DFT results

r2SCAN+rVV10 predicts that CsLaS2 (R-3m) has an E(VB) − E(VB−1) of 0.00 eV.
r2SCAN+rVV10 gives C12H10N4O6 (C2/c) an E(VB) − E(VB−1) of 0.00 eV.